Simulation summary

Ta2Mo3C2N3 in P-6m2 | r²SCAN+D3(BJ) | computed VBM–CBM gap 0.00 eV
WRe3Co in Amm2 | HSE | computed VBM–CBM gap 0.00 eV
tetragonal Cd2Mg3Rh in P4/mmm, cell parameters taken from Mg3RhAg2 | r²SCAN | computed VBM–CBM gap 0.00 eV
cubic F6K2NaTl in Fm-3m | r²SCAN | computed VBM–CBM gap 4.42 eV
orthorhombic aluminium oxybromide in Pca2_1 | HSE | computed VBM–CBM gap 4.38 eV
rhombohedral O12Te2Ti3 in R-3 | HSE | computed VBM–CBM gap 4.63 eV
tetragonal SbScY in P4/nmm | r²SCAN | computed VBM–CBM gap 0.00 eV
AgMoCl6 in P-1 | HSE | computed VBM–CBM gap 0.25 eV